DFT results

Ca$_{3}$AlP$_{3}$ in No. 14
functional: DFT-r2SCAN
formation energy relative to the convex hull: 12 meV/atom
cohesion energy: 4.12 eV/atom
calculated density: 2.44 g/cc